crystal	space group	case	functional	longest Mo bond length in the first coordination shell [Å]	lattice strain Δd/d0 of the (100) planes [%]
B19 MoRh	Pmma, orthorhombic	(100)-plane biaxial strain: -1%	r²SCAN	2.758	0.653